When tetragonal Mg$_{3}$HfZn$_{4}$ (I4/mmm) is calculated with r2SCAN, the imaginary part of the interband dielectric function at 0.5 eV is 60, the imaginary part of the interband dielectric function at 0.75 eV is 46, the imaginary part of the interband dielectric function at 1 eV is 43, the imaginary part of the interband dielectric function at 1.25 eV is 32, the imaginary part of the interband dielectric function at 1.5 eV is 33 and the imaginary part of the interband dielectric function at 2 eV is 22.